| formula | functional | remark | electron barrier [eV] | hole barrier [eV] |
|---|---|---|---|---|
| Ta(110) (Im-3m) on CdSe(110) (F-43m) | r2SCAN+rVV10 with HSE06 band edges | this method failed a lab check: a barrier's change between two metals on one substrate | -0.15 | 1.54 |
| P63/mmc MnAs(10-10) on P63/mmc BN(0001) | r2SCAN+rVV10 with HSE06 band edges | this method failed a lab check: a barrier's change between two metals on one substrate | 3.68 | 1.84 |